DFT results

crystal  space group  case  method  remark  result
matlockite-type strontium fluoride chloride  -  chlorine vacancy (V_Cl), in the growth that favours it most  r²SCAN with HSE06 band edges  -  formation energy with Fermi level in mid gap -1.34 eV
tetragonal AgAl₅Se₈  P4̄2m, #111  -  r²SCAN+SOC  -  undoped carriers of each sign (900 K) 1.4e+15 per cm³
trigonal AlB₂P₂Sb  P3m1, #156  -  HISS  -  calculated band gap 1.3 eV
rhombohedral Zn₃Ga₂Se₆  R3, #146  -  r²SCAN shifted to the HSE06 gap  -  refractive index at 589 nm (across c) 2.70; refractive index at 589 nm (along c) 2.75
Na4LiCuF8  Cmmm  -  r²SCAN shifted to the HSE06 gap  -  refractive index at long wavelengths 1.40; electronic permittivity 1.97; refractive index at 589 nm 1.42; birefringence at long wavelengths 0.023; birefringence at 589 nm 0.028; Abbe number 29
tetragonal B₂PAs  I4̄2d, #122  -0.8% uniaxial strain along [001]  GFN1-xTB (tight binding)  -  volume 12 Å³ per atom
rhombohedral Rb₂LiPdBr₆  R3̄m, #166  -  r²SCAN+rVV10  -  states at the Fermi level 0.21 per eV per atom
hexagonal V₅Ge₃  P6₃/mcm, #193  -  r²SCAN  -  states at the Fermi level 0.69 per eV per atom
tetragonal ZnIn₂SnP₄  I4̄2m, #121  temperature: 300, mass of: P, mass: 75.0  Boltzmann equation in r²SCAN+rVV10, with P's mass set to 75  -  share of the lattice thermal conductivity that is tunnelling between modes at 300 K by the Boltzmann equation in r2SCAN, with one element's mass changed 0.67 %; share of the heat-carrying phonons' scattering that is by four-phonon collisions at 300 K by the Boltzmann equation in r2SCAN, with one element's mass changed 10.6 %; free path beyond which half of the heat is carried at 300 K by the Boltzmann equation in r2SCAN, with one element's mass changed 331.2 nm; lattice thermal conductivity along a at 300 K by the Boltzmann equation in r2SCAN, with one element's mass changed 22.07 W/(m K); lattice thermal conductivity along b at 300 K by the Boltzmann equation in r2SCAN, with one element's mass changed 22.07 W/(m K); lattice thermal conductivity along c at 300 K by the Boltzmann equation in r2SCAN, with one element's mass changed 22.21 W/(m K)
monoclinic SrFeP₂O₇  P2₁/c, #14  -  r²SCAN+U  -  rms displacement along one axis at 298 K (Sr) 0.089 Å; rms displacement along one axis at 298 K (Fe) 0.086 Å; rms displacement along one axis at 298 K (P) 0.073 Å; rms displacement along one axis at 298 K (O) 0.097 Å
TeOF2  Pca21  -  r²SCAN+D3(BJ)  -  lowest optical phonon at the zone centre (negative if imaginary) 28.21 cm⁻¹
β-calcium tetraborate  -  nitrogen-on-oxygen substitution (N_O), site 4b at 0.23 0.86 0.66  r²SCAN with HSE06 band edges  further charges may be stable  unpaired electrons (charge 0) 1; unpaired electrons (charge -1) 0.00